Simulation summary

## NiAg (P3m1)
MACE-MPA-0 (machine-learned potential) results
volume of the conventional unit cell: 58.35 Å³
number of formula units Z: 2

## TeMoO6 (P4/mbm)
SevenNet-0 (machine-learned potential) results
volume of the conventional unit cell (Z = 2): 215.2 Å³
volume per atom: 13.45 Å³

## ZnV$_2$C (P6$_3$/mmc)
r2SCAN results
volume of the conventional unit cell: 94.32 Å³
number of formula units Z: 2
volume per atom: 11.79 Å³

## Ba2NiCuIn6 (R-3m)
r2SCAN results
volume of the conventional unit cell (hexagonal axes, Z = 3): 805.5 Å³
volume per atom: 26.85 Å³

## RhMo$_3$ (Fm$\bar{3}$m)
MS2 results
volume of the conventional unit cell (Z = 4): 242.6 Å³
volume per atom: 15.16 Å³

## LaTaO4 (P-4m2)
PBEsol results
volume of the conventional unit cell: 73.81 Å³
number of formula units Z: 1

## CoCeSi (P4/nmm)
r2SCAN results
volume of the conventional unit cell (Z = 2): 111.4 Å³
volume per atom: 18.56 Å³

## Hf2ZrRuN4 (P4mm)
PBEsol results
volume of the conventional unit cell (8 atoms): 89.46 Å³
volume per atom: 11.18 Å³

## FeLiO$_2$ (I$\bar{4}$2d)
r2SCAN+U results
volume of the conventional unit cell (16 atoms): 176.0 Å³

## Sn$_2$In$_7$ (P$\bar{3}$1m)
MACE-MPA-0 (machine-learned potential) results
volume of the conventional unit cell (9 atoms): 246.5 Å³

## Au$_2$AsPO$_8$ (C2)
PBEsol results
volume of the conventional unit cell: 361.9 Å³
number of formula units Z: 2

## LaCaBa$_2$Sb$_2$ (P$\bar{4}$m2)
HISS results
volume of the conventional unit cell (6 atoms): 232.1 Å³

## PbBaNa$_2$O$_4$ (I$\bar{4}$2m)
r2SCAN results
volume of the conventional unit cell: 265.0 Å³
number of formula units Z: 2

## Ti$_2$HfBa$_3$P$_6$ (C2/m)
HSE06 results
volume of the conventional unit cell: 556.6 Å³
number of atoms in the cell: 24

## face-centered cubic Ti
r2SCAN results
volume of the conventional unit cell: 69.48 Å³
number of atoms in the cell: 4
volume per atom: 17.37 Å³

## Fe$_2$NiS$_3$ (R$\bar{3}$c)
r2SCAN results
volume of the conventional unit cell (hexagonal axes, Z = 6): 540.4 Å³